First-principles data

| compound | space group | system | functional | result |
|---|---|---|---|---|
| monoclinic Sr2S2O7 | No. 8 | evaluated at temperature T = 300 K | DFT (r2SCAN) | size of cubic forces relative to harmonic forces in per cent for classical thermal motion 14 |
| SrMg3(P2O7)2 | P21/c | at 300 K | DFT (r2SCAN) | size of cubic forces relative to harmonic forces in per cent for classical thermal motion 13; percent 4-phonon contribution to τ⁻¹ of heat-carrying phonons 5; percentage of lattice thermal conductivity from wave-like tunnelling 14 |
| double perovskite SmSr2SbO6 | - | evaluated at temperature T = 300 K | DFT (r2SCAN) | size of cubic forces relative to harmonic forces in per cent for classical thermal motion 14; percent 4-phonon contribution to τ⁻¹ of heat-carrying phonons 10; percentage of lattice thermal conductivity from wave-like tunnelling 14 |
| tetragonal double perovskite AuAgCs2Cl6 | - | evaluated at temperature T = 300 K | r²SCAN+rVV10 | size of cubic forces relative to harmonic forces in per cent for classical thermal motion 24; percent 4-phonon contribution to τ⁻¹ of heat-carrying phonons 22; percentage of lattice thermal conductivity from wave-like tunnelling 20 |